Simulation summary

Q: What does r²SCAN+rVV10 give for RbScGa$_{2}$Cl$_{6}$ (R3)?
A: The ab-plane hole mass is 1.2 mₑ and the hole effective mass along c is 4.7 mₑ.

Task: estimate the r²SCAN+rVV10 result for Ho$_{2}$NBrCl$_{2}$ (C2/m).
Answer: hole effective mass along the b axis 0.87 mₑ

Task: estimate the r2SCAN result for AgCu$_{2}$TaS$_{4}$ (I$\bar{4}$2m).
Answer: ab-plane hole mass 0.68 mₑ and hole effective mass along c 1.5 mₑ

Q: What does r²SCAN+U give for MgNiCm$_{2}$O$_{6}$ (R$\bar{3}$)?
A: The ab-plane hole mass is 2.9 mₑ and the hole effective mass along c is 4.5 mₑ.

Q: What does r2SCAN give for LaInOSe$_{2}$ (P4/nmm)?
A: The ab-plane hole mass is 0.88 mₑ and the hole effective mass along c is 5.3 mₑ.

Q: What does r²SCAN+rVV10 give for K$_{2}$Mn$_{3}$Te$_{4}$ (Ibam)?
A: The hole effective mass along c is 1.2 mₑ, the hole effective mass along the b axis is 2.3 mₑ and the hole effective mass along a is 2.4 mₑ.

Q: What does r2SCAN give for Sr2P2O7 (Pnma)?
A: The hole effective mass along the b axis is 1.9 mₑ and the hole effective mass along a is 2.4 mₑ.

Q: What does r²SCAN+rVV10 give for Rb$_{4}$OBr$_{2}$ (I4/mmm)?
A: The ab-plane hole mass is 0.94 mₑ.

Q: What does r²SCAN+rVV10 give for AgSbSe$_{2}$ (silver antimony selenide) (C2/c)?
A: The hole effective mass at 27° from the normal to the ab plane is 0.25 mₑ, the hole effective mass along the b axis is 0.33 mₑ and the m*$_{h}$ (∥ [10$\bar{1}$]) is 0.48 mₑ.

Q: What does r²SCAN+rVV10 give for LaMg$_{3}$Bi$_{3}$ (R$\bar{3}$)?
A: The ab-plane hole mass is 0.91 mₑ and the hole effective mass along c is 0.21 mₑ.

Task: estimate the r2SCAN result for RbCuO (I4/mmm).
Answer: hole effective mass along c 2.8 mₑ

Q: What does r²SCAN+U give for Ag$_{3}$CrF$_{6}$ (R$\bar{3}$c)?
A: The ab-plane hole mass is 9.8 mₑ and the hole effective mass along c is 15 mₑ.

Q: What does r²SCAN+rVV10 give for NaInGa$_{2}$Br$_{8}$ (P$\bar{3}$)?
A: The ab-plane hole mass is 2.7 mₑ and the hole effective mass along c is 19 mₑ.

Q: What does r2SCAN give for Li$_{3}$Co$_{2}$H$_{9}$ (P6$_{3}$/mmc)?
A: The ab-plane hole mass is 20 mₑ and the hole effective mass along c is 12 mₑ.

Task: estimate the r²SCAN+U+rVV10 result for Fe2InI6Cl2 (P1).
Answer: m$_{h}$ at 11° to [100] 0.72 mₑ, m$_{h}$* (11° from b*) 1.7 mₑ and hole effective mass at 2° from the normal to the ab plane 24 mₑ

Q: What does r²SCAN+rVV10 give for CdClF (R$\bar{3}$m)?
A: The ab-plane hole mass is 2.2 mₑ and the hole effective mass along c is 19 mₑ.